Formula	Space group	Method	Result
GeVI4	C2/m	r²SCAN+U+rVV10	fully spin-polarised energy range at the top of the valence band 0.39 eV; energy separation between the spin-up and spin-down conduction band minima 0.02 eV
Sr2Ge (distrontium germanide)	Fm-3m	AM05	lowest zone-center optical phonon frequency (negative if imaginary) 120.3 cm-1